Calculated properties

ScAlN2 (space group P3m1) by GW (G₀W₀@HSE06) => theoretical lowest direct bandgap 4.995 eV
F2NaNbO2 (space group No. 14) by r2SCAN => elastic constant C46 -4.5 GPa
Pb4SSeTe2 (space group No. 74) by r2SCAN => maximum first-shell S–neighbour separation r_max 3.049 Å
Cs4F2O (space group No. 55) by r²SCAN+rVV10 => convex hull distance ΔE_hull 4 meV atom⁻¹, cohesive energy 3.28 eV atom⁻¹, density 4.90 g/cm^3
ordered Mg0.5Cd0.5Cu (space group No. 225) by MACE-MPA-0 (machine-learned potential) => isotropic shear modulus μ (Hill approximation) 28.47 GPa, E_VRH 76.05 GPa, Poisson's ratio νH in the Hill approximation 0.336
BPS4 (boron thiophosphate) (space group No. 23), S-site As (AsS), at the defect's most favorable μ limit by r²SCAN+rVV10 with HSE06 band edges => defect formation energy E^f for a mid-gap Fermi level 2.14 eV
orthorhombic thulium orthoferrite by r²SCAN+U => electron density-of-states effective mass 3.4 mₑ, 300 K effective density of conduction-band states NC 1.6e+20 cm^-3, energy separation to the next conduction band of the same spin 0.00 eV, effective mass of a hole (m*h) 3.3 mₑ, hole density-of-states effective mass 5.4 mₑ, effective DOS Nv (T = 300 K) 3.1e+20 cm^-3
Au5CuSc6 (space group No. 65) by r2SCAN => compression modulus 110 GPa
MnAuAl2 (space group P4/mmm) by r2SCAN => Mn 3d PDOS per atom integrated over occupied states 5.8, DOS-weighted average of E − EF over occupied Mn 3d states -2.79 eV, Au 5d PDOS per atom integrated over occupied states 9.5, DOS-weighted average of E − EF over occupied Au 5d states -6.16 eV, Al 3p PDOS per atom integrated over occupied states 2.5, DOS-weighted average of E − EF over occupied Al 3p states -4.39 eV
KFeP2O7 (potassium iron(III) pyrophosphate) (space group No. 14) by r²SCAN+U => maximum integrated spin magnetization within an atomic sphere 4.06 μ_B, mean spin splitting ⟨ΔEs⟩ of the filled bands (topmost 1 eV) 0.017 eV, mean spin-splitting energy over the first 1 eV of the unoccupied bands 0.00 eV, energy difference E_non-AM − EAM between the most stable non-altermagnetic and altermagnetic orders 0.1 meV per magnetic atom
Bi4S9Y2 (space group No. 165) by r²SCAN+rVV10 => distance between the nearest yttrium and sulfur atoms 2.71 Å, distance between the nearest bismuth and sulfur atoms 2.77 Å
Pd5Cu5B2 (space group F-43m) by r2SCAN => E_form -0.16 eV atom⁻¹